DFT results

Calculations on La17TmSc6O36 [P1] with HSE (remark: 4f moments left out) yield a total magnetic moment of 0.00 μB per formula unit.